Computed values

With MACE-MPA-0 (machine-learned potential), we obtain for NiPd2Zn (No. 123) a volume of the conventional unit cell (4 atoms) of 55.52 Å³. With DFT-r2SCAN, we obtain for orthorhombic perovskite BiInO3 (No. 33) a volume of the conventional unit cell (20 atoms) of 283.0 Å³. With r²SCAN+rVV10, we obtain for Mg3Sb2As4 (No. 166) a volume of the conventional unit cell (hexagonal axes, Z = 12) of 2551 Å³. Calculations on Hf3NbNi2 (No. 42) with DFT-PBEsol yield a volume of the conventional unit cell of 400.1 Å³ and a number of atoms in the cell of 24. With DFT (LDA), we obtain for LaSbAs2O8 (No. 82) a volume of the conventional unit cell of 298.0 Å³ and a number of formula units Z of 2. Calculations on Ga8P5Sb3 (Pm) with PET-OMAD-S (machine-learned potential) yield a volume of the conventional unit cell of 366.2 Å³ and a number of formula units Z of 1. Calculations on BiCmBr6 (No. 5) with r²SCAN+rVV10 yield a volume of the conventional unit cell of 570.6 Å³ and a number of atoms in the cell of 16. Calculations on ilmenite-type LiNbO3 with r²SCAN+D3(BJ) yield a volume of the conventional unit cell (hexagonal axes, Z = 6) of 328.2 Å³. Calculations on K2GeSe3 (No. 14) with r²SCAN+rVV10 yield a volume of the conventional unit cell (24 atoms) of 748.3 Å³ and a volume per atom of 31.18 Å³. With DFT-PBEsol, we obtain for FeCuSi (Cmcm) a volume of the conventional unit cell of 133.4 Å³ and a number of formula units Z of 4. With SevenNet-l3i5 (machine-learned potential), we obtain for rutile-type IrO2 a volume of the conventional unit cell of 65.89 Å³, a number of atoms in the cell of 6 and a volume per atom of 10.98 Å³. Calculations on ordered Hf0.5Zr0.5 (No. 187) with DFT-PBE yield a volume of the conventional unit cell (2 atoms) of 45.94 Å³. With DFT-r2SCAN, we obtain for Sc6CrO12 (No. 148) a volume of the conventional unit cell (hexagonal axes, 57 atoms) of 623.6 Å³. Calculations on AlCu (No. 59) with PET-MAD-S 1.6 (machine-learned potential) yield a volume of the conventional unit cell of 53.15 Å³ and a number of formula units Z of 2. With DFT-r2SCAN, we obtain for Pb5CuF12 (C2/m) a volume of the conventional unit cell (36 atoms) of 598.7 Å³ and a volume per atom of 16.63 Å³. With TPSS, we obtain for PbSnSe2 (No. 123) a volume of the conventional unit cell (Z = 1) of 114.6 Å³ and a volume per atom of 28.65 Å³. With DFT-r2SCAN, we obtain for Ruddlesden–Popper SrDy2Al2O7 a volume of the conventional unit cell of 265.0 Å³ and a number of atoms in the cell of 24. Calculations on PuFeSi2 (No. 11) with DFT-r2SCAN yield a volume of the conventional unit cell of 130.2 Å³ and a number of atoms in the cell of 8. Calculations on Ga2BAsSb2 (No. 119) with DFT-PBEsol yield a volume of the conventional unit cell of 226.7 Å³ and a number of formula units Z of 2. With DFT-PBEsol, we obtain for ordered FeIn0.125Ga0.125Al0.75 (No. 69) a volume of the conventional unit cell (64 atoms) of 765.9 Å³. Calculations on InGa2N3 (No. 44) with GFN1-xTB (tight binding) yield a volume of the conventional unit cell (12 atoms) of 169.3 Å³ and a volume per atom of 14.11 Å³. With HSE06+D3, we obtain for ordered MgTe0.2Se0.8 (No. 160) a volume of the conventional unit cell (hexagonal axes) of 612.0 Å³ and a number of atoms in the cell of 30. With DFT-PBE, we obtain for NiAs-type TiTe (P63/mmc) a volume of the conventional unit cell (Z = 2) of 85.89 Å³. Calculations on Y2Co3Al (No. 166) with vdW-DF3-opt1 yield a volume of the conventional unit cell (hexagonal axes, 18 atoms) of 277.2 Å³. With PET-MAD-S 1.6 (machine-learned potential), we obtain for Cd4S3Te (Cmmm) a volume of the conventional unit cell (16 atoms) of 353.9 Å³ and a volume per atom of 22.12 Å³. Calculations on Cs4Na2PAs (No. 187) with PET-MAD-S 1.6 (machine-learned potential) yield a volume of the conventional unit cell of 317.8 Å³ and a number of formula units Z of 1. Calculations on Nb4O7 (No. 2) with DFT-r2SCAN yield a volume of the conventional unit cell of 319.0 Å³ and a number of formula units Z of 2. With DFT-PBEsol, we obtain for NiTa2O6 (No. 113) a volume of the conventional unit cell (18 atoms) of 202.0 Å³ and a volume per atom of 11.22 Å³. With DFT-r2SCAN, we obtain for Mo2Ru4CuAl (No. 166) a volume of the conventional unit cell (hexagonal axes, Z = 3) of 332.5 Å³ and a volume per atom of 13.85 Å³. With r²SCAN+U+rVV10, we obtain for Cs3CaCr2Br9 (No. 164) a volume of the conventional unit cell of 475.8 Å³ and a number of formula units Z of 1. Calculations on double perovskite Cs2NaScCl6 (Fm-3m) with DFT-PBEsol yield a volume of the conventional unit cell (40 atoms) of 1127 Å³. With DFT-r2SCAN, we obtain for SnGeSi4 (No. 20) a volume of the conventional unit cell (24 atoms) of 543.8 Å³ and a volume per atom of 22.66 Å³.